First-principles data

| Formula | Symmetry | Method | Volume of the conventional unit cell (16 atoms) [Å³] |
|---|---|---|---|
| CrO3 | Ama2 | LDA | 204.9 |